DFT results

1. LiNbIrAl [F-43m, #216], neutral Li antisite on the Ir site (LiIr), 32-atom cell: PBEsol+DMFT largest lasting moment of a d shell in the paramagnet 0.171 μB, largest instantaneous moment of a d shell 1.777 μB
2. Fe5Si3 [P63/mcm], Al substituting for Fe (15-fold site), 1 in 20: PBEsol+DMFT largest lasting moment of a d shell in the paramagnet 1.137 μB, largest instantaneous moment of a d shell 2.009 μB
3. BaSrCaFeO$_{6}$ [F-43m, #216]: PBEsol+DMFT largest lasting moment of a d shell in the paramagnet 2.649 μB, largest instantaneous moment of a d shell 2.958 μB
4. Ba$_{3}$Ta$_{2}$CrO$_{9}$ [P-3m1, #164], +2% uniaxial strain along [0001], other dimensions held: PBEsol+DMFT largest lasting moment of a d shell in the paramagnet 2.810 μB, largest instantaneous moment of a d shell 2.957 μB
5. VPd$_{4}$Au$_{3}$ [Fmmm, #69], -2% biaxial strain in the (001) plane: PBEsol+DMFT largest lasting moment of a d shell in the paramagnet 2.135 μB, largest instantaneous moment of a d shell 2.648 μB
6. Co$_{2}$Cu$_{2}$Ni$_{3}$ [R3m, #160]: PBEsol+DMFT largest lasting moment of a d shell in the paramagnet 0.958 μB, largest instantaneous moment of a d shell 1.665 μB, mass enhancement of the quasiparticles 2.303
7. WCo$_{2}$GeSi$_{2}$ [P4mm, #99]: PBEsol+DMFT largest lasting moment of a d shell in the paramagnet 0.130 μB, largest instantaneous moment of a d shell 1.332 μB, mass enhancement of the quasiparticles 1.163
8. Co4Fe [R-3m]: PBEsol+DMFT largest lasting moment of a d shell in the paramagnet 1.298 μB, largest instantaneous moment of a d shell 2.184 μB, mass enhancement of the quasiparticles 2.154
9. FeRh2Sn [I4/mmm], (100) surface, 6.1 Å film: PBEsol+DMFT largest lasting moment of a d shell in the paramagnet 2.937 μB, largest instantaneous moment of a d shell 3.042 μB
10. CrMoS$_{4}$Cl [P4/nmm, #129]: PBEsol+DMFT largest lasting moment of a d shell in the paramagnet 3.300 μB, largest instantaneous moment of a d shell 3.513 μB
11. Rb2VBr5 [I4mm], -1.6% uniaxial strain along [001]: PBEsol+DMFT largest lasting moment of a d shell in the paramagnet 2.059 μB, largest instantaneous moment of a d shell 2.298 μB
12. CoNi$_{2}$Pd [P4/mmm, #123], +2% biaxial strain in the (001) plane, other dimensions held: PBEsol+DMFT largest lasting moment of a d shell in the paramagnet 1.489 μB, largest instantaneous moment of a d shell 1.837 μB, mass enhancement of the quasiparticles 3.502
13. C15 ScNi$_{2}$, -2% uniaxial strain along [001]: PBEsol+DMFT largest lasting moment of a d shell in the paramagnet 0.056 μB, largest instantaneous moment of a d shell 1.017 μB, mass enhancement of the quasiparticles 1.243
14. HfMoGe$_{2}$ [Imm2, #44]: PBEsol+DMFT largest lasting moment of a d shell in the paramagnet 0.248 μB, largest instantaneous moment of a d shell 1.781 μB, mass enhancement of the quasiparticles 1.127
15. Ru$_{2}$CoNi$_{2}$Al$_{3}$ [R3m, #160]: PBEsol+DMFT largest lasting moment of a d shell in the paramagnet 1.673 μB, largest instantaneous moment of a d shell 1.921 μB
16. MnSe [Cmc2$_{1}$, #36]: PBEsol+DMFT largest lasting moment of a d shell in the paramagnet 4.776 μB, largest instantaneous moment of a d shell 4.799 μB
17. MnSnNi$_{6}$ [P4/mmm, #123]: PBEsol+DMFT largest lasting moment of a d shell in the paramagnet 3.478 μB, largest instantaneous moment of a d shell 3.652 μB
18. TiV$_{2}$CN$_{2}$ [Cm, #8]: PBEsol+DMFT largest lasting moment of a d shell in the paramagnet 0.229 μB, largest instantaneous moment of a d shell 1.723 μB, mass enhancement of the quasiparticles 1.262
19. MnFe$_{8}$Pt$_{3}$ [P2/m, #10]: PBEsol+DMFT (remark: not the ground state) largest lasting moment of a d shell in the paramagnet 3.087 μB, largest instantaneous moment of a d shell 3.383 μB
20. CrFe$_{2}$ScN [P4/mmm, #123]: PBEsol+DMFT largest lasting moment of a d shell in the paramagnet 1.774 μB, largest instantaneous moment of a d shell 2.576 μB
21. Cu$_{2}$NiPd$_{4}$ [C2/m, #12]: PBEsol+DMFT largest lasting moment of a d shell in the paramagnet 0.845 μB, largest instantaneous moment of a d shell 1.046 μB
22. LaMn$_{2}$SiN [Cmcm, #63]: PBEsol+DMFT largest lasting moment of a d shell in the paramagnet 3.553 μB, largest instantaneous moment of a d shell 3.762 μB
23. Ta$_{3}$MoSi$_{2}$(110) [Fmm2, #42], 4.3 Å film: PBEsol+DMFT largest lasting moment of a d shell in the paramagnet 0.073 μB, largest instantaneous moment of a d shell 1.729 μB, mass enhancement of the quasiparticles 1.022
24. Zr$_{2}$TiCrS$_{8}$ [P-3m1, #164]: PBEsol+DMFT largest lasting moment of a d shell in the paramagnet 2.711 μB, largest instantaneous moment of a d shell 3.053 μB